DFT results

Au1 Co1 O2 in P63/mmc, at 300 K; r2SCAN+U; frequency below which heat is carried (50%) 140 cm-1; frequency below which heat is carried (90%) 317 cm-1
Ca1 Sb2 Zn2 in P-3m1, lanthanum incorporated on the calcium sublattice (La_Ca), in the growth that favours it most; r2SCAN+rVV10 with HSE06 band edges (remark: further charges may be stable); formation energy with Fermi level in mid gap 0.51 eV
PtCuNi2 in P4/mmm; DFT (PBEsol); volume 11.9 Å³/atom
Cu1 Fe1 Mn1 S4 in P4122, (100) surface plane, half a layer of S termination above half a layer of Mn, half a layer of S and Cu2MnFeS4; r2SCAN meta-GGA; tensile surface stress averaged over directions -0.1 N/m
Cu6 In1 Zn1 in Pmm2; r2SCAN meta-GGA; interband ε2 (3 eV) 6.2; interband ε2 (5 eV) 6.2
amorphous Ge48Te34Se18; r2SCAN with HSE06's shift (remark: a learned potential made the glass); refractive index at 1550 nm 4.337
Bi1 Cu1 O1 Se1 in P4/nmm; r2SCAN meta-GGA; electrons per atom (filled shells, Bi 6s) 1.8; band centre from the valence band top (filled shells, Bi 6s) -10.46 eV; electrons per atom (filled shells, Bi 6p) 1.5; band centre from the valence band top (filled shells, Bi 6p) -5.26 eV; electrons per atom (filled shells, Cu 3d) 9.8; band centre from the valence band top (filled shells, Cu 3d) -2.02 eV
Ir4 Si2 Sr1 in P42/mnm; r2SCAN meta-GGA; states at the Fermi level 0.41 per eV per atom
Ag2ZnSnS4(001) [I-42m]/NaMgF3(010) [Pnma] heterojunction; r2SCAN+rVV10 with HSE06 band edges; valence offset (film less substrate) 4.33 eV; conduction offset (film less substrate) -3.95 eV
TaSiC2 in P63mc; PET-OMAD-S (machine-learned potential); formation energy 0.08 eV/atom
Rb2PbHfTe4 in P2/m; r2SCAN+rVV10; mean Bader charge (Rb) 0.77 e; mean Bader charge (Pb) 0.77 e; mean Bader charge (Hf) 1.89 e; mean Bader charge (Te) -1.05 e
Pt4 Ti2 Zn3 in C2/m; r2SCAN meta-GGA; resistivity times mean free path along worst axis 33.2 ×10⁻¹⁶ Ω m²
Sc2PdAl in P4/mmm; r2SCAN meta-GGA; colour CIELAB (L*) 75; colour CIELAB (a*) -2; colour CIELAB (b*) 6; colour CIELAB (C*) 7
ordered Al0.5Ga0.5Se in Cm; DFT-LDA (remark: doubtful: it includes the strain energy of another functional's geometry); formation energy -0.62 eV/atom
Co1 Ga1 In4 Y1 in P4/mmm; r2SCAN meta-GGA; electrons per atom (filled shells, In 5p) 2.0; band centre from the Fermi level (filled shells, In 5p) -3.54 eV; electrons per atom (filled shells, Ga 4s) 1.2; band centre from the Fermi level (filled shells, Ga 4s) -6.13 eV; electrons per atom (filled shells, Ga 4p) 2.1; band centre from the Fermi level (filled shells, Ga 4p) -3.01 eV
Pt2GeO6 in C2/m, at 300 K; r2SCAN+rVV10; frequency below which heat is carried (50%) 83 cm-1; frequency below which heat is carried (90%) 188 cm-1
ThPa2Te2 in I4/mmm, (001) surface; r2SCAN+rVV10; surface energy 1.02 J/m2
C1 Gd1 Ru2 Si1 in Cmcm; r2SCAN meta-GGA; resistivity times mean free path along worst axis 27.7 ×10⁻¹⁶ Ω m²
PbI2 in P63/mmc; HSE06+D3; computed band gap 2.41 eV [lab value: PbI2 (P-3m1): band gap = 2.4 eV]
Ba2 S6 Th1 U1 in P21/c; r2SCAN+rVV10; site moments (U) 1.90 μB
Cu1 N1 Ti3 in Cmcm; r2SCAN meta-GGA; formation energy -0.94 eV/atom
Ge2Bi3SbTe8 in Cm; r2SCAN+rVV10; hole mass (harmonic mean over directions) 0.406 m_e
Ba4 Cl1 I1 N2 in R-3m; r2SCAN+rVV10; electrons per atom (filled shells, Ba 5p) 5.9; band centre from the valence band top (filled shells, Ba 5p) -12.65 eV; electrons per atom (filled shells, N 2p) 4.8; band centre from the valence band top (filled shells, N 2p) -0.50 eV; electrons per atom (filled shells, I 5p) 5.7; band centre from the valence band top (filled shells, I 5p) -3.32 eV
As1 Cd1 Sb1 Sn1 in I212121, hole transport; r2SCAN with spin–orbit coupling (remark: The undoped crystal's own electrons and holes change the coefficient by 10 μV/K or more up to 10¹⁹ per cm³ at 300 K, up to 10¹⁹ at 600 K and up to 10²⁰ at 900 K, and the second set's often at heavier doping and lower temperature too. Those values, of which some even have their sign reversed, hang on the gap, and on giving electrons and holes the same relaxation time. r2SCAN usually makes a gap too narrow. HSE06 gives these bands a gap of 0.01 eV); Seebeck coefficient at 300 K (doping 1e+18 per cm³) -17 μV/K; Seebeck coefficient at 300 K (doping 1e+19 per cm³) 171 μV/K; Seebeck coefficient at 300 K (doping 1e+20 per cm³) 83 μV/K; Seebeck coefficient at 300 K (doping 1e+21 per cm³) 33 μV/K
Mg(IO3)2·4H2O in P21/c; r2SCAN+rVV10; electrons per atom (filled shells, H 1s) 0.4; band centre from the valence band top (filled shells, H 1s) -6.44 eV; electrons per atom (filled shells, I 5p) 2.3; band centre from the valence band top (filled shells, I 5p) -4.56 eV; electrons per atom (filled shells, O 2p) 5.0; band centre from the valence band top (filled shells, O 2p) -2.41 eV
Cr1 Cu1 Mn1 O4 in Imma, (011) surface plane, Mn termination above Cu, from the bulk band edges; HSE06 hybrid DFT; surface electron affinity 1.62 eV
Cu2ZnSnS4 in I-42m, Zn on Cu's site, in the growth that favours it most; r2SCAN with HSE06 band edges; formation energy with Fermi level in mid gap 0.39 eV
Ba3Ge2N2 in P21/m; r2SCAN meta-GGA; resistivity at 300 K 64.9 μΩ cm
Y2Ni4InGa3 in P-4m2; r2SCAN meta-GGA; electrons per atom (filled shells, In 5p) 2.3; band centre from the Fermi level (filled shells, In 5p) -3.40 eV; electrons per atom (filled shells, Ga 4s) 1.2; band centre from the Fermi level (filled shells, Ga 4s) -6.85 eV; electrons per atom (filled shells, Ga 4p) 2.5; band centre from the Fermi level (filled shells, Ga 4p) -2.87 eV
Ta2O5-GeO2-TiO2 glass (molar ratio 58.7:27:14.3); r2SCAN+rVV10 (remark: a learned potential made the glass; this method failed its lab check; its conductivities tend to be low); Allen-Feldman thermal conductivity at 300 K 0.659 W/(m K); thermal diffusivity at 300 K 0.303 mm²/s
S4 Sb1 Sc5 in Immm; r2SCAN meta-GGA; shear modulus 54 GPa; Young's modulus 136 GPa
In3 S6 Sb1 in P21/m, conduction-band electrons; r2SCAN with spin–orbit coupling; Seebeck coefficient at 300 K (doping 1e+18 per cm³) -561 μV/K; Seebeck coefficient at 300 K (doping 1e+19 per cm³) -364 μV/K; Seebeck coefficient at 300 K (doping 1e+20 per cm³) -175 μV/K; Seebeck coefficient at 300 K (doping 1e+21 per cm³) -52 μV/K